Simulation summary

crystal  symmetry  method  remark  result
Mg3Sb2  P-3m1  DFT-PBEsol  -  volume of the unit cell 129.1 Å³; number of atoms in the cell 5; volume per atom 25.81 Å³
Sc8ThGe2S8  P2/m  DFT (r2SCAN)  -  volume of the unit cell 385.5 Å³; number of atoms in the cell 19
Ta3BN2  Immm  DFT (r2SCAN)  -  volume of the unit cell (Z = 2) 133.6 Å³; volume per atom 11.13 Å³
Ba5V5O14  C2/m  r2SCAN+U  -  volume of the unit cell (48 atoms) 700.3 Å³
Ba2ZnV2O8  P21/c  BLYP  -  volume of the unit cell 861.1 Å³; number of formula units Z 4; volume per atom 16.56 Å³
NaYBeS3  Cmcm  hybrid DFT (HSE06)  -  volume of the unit cell (24 atoms) 509.3 Å³; volume per atom 21.22 Å³
LiLuO2  I41/amd  DFT (r2SCAN)  -  volume of the unit cell (Z = 4) 190.6 Å³
Sc2Ag2Cu2MgIn  P-4m2  PET-MAD-S 1.6 (machine-learned potential)  -  volume of the unit cell (8 atoms) 142.0 Å³; volume per atom 17.75 Å³
Ti2NbAl3  Cmmm  DFT (r2SCAN)  -  volume of the unit cell (Z = 2) 194.5 Å³
CaLa2Zn3  P4/mmm  DFT (r2SCAN)  -  volume of the unit cell 155.4 Å³; number of formula units Z 1; volume per atom 25.90 Å³
Rh7Pt  Fm-3m  MS2  -  volume of the unit cell (32 atoms) 436.2 Å³
L21 Co2MnSi  -  DFT-PBE  -  volume of the unit cell 178.6 Å³; number of atoms in the cell 16
CdCl2  Pnnm  r2SCAN+D4  -  volume of the unit cell (6 atoms) 147.4 Å³; volume per atom 24.57 Å³
Cu2GaMnSe4  Aem2  DFT-PBEsol  not the ground state  volume of the unit cell 685.4 Å³; number of atoms in the cell 32; volume per atom 21.42 Å³
1T'-TaTe2  C2/m  r2SCAN+D4  -  volume of the unit cell (18 atoms) 487.1 Å³; volume per atom 27.06 Å³
MnPdAl2  P4/mmm  DFT (r2SCAN)  -  volume of the unit cell (4 atoms) 56.60 Å³